Compound; Space group; Functional; Result
Tb2O3; P63/mmc; DFT-r2SCAN; "volume of the unit cell 140.9 Å³; number of formula units Z 2"
Ta6C5N; Amm2; DFT-r2SCAN; "volume of the unit cell (Z = 2) 289.4 Å³; volume per atom 12.06 Å³"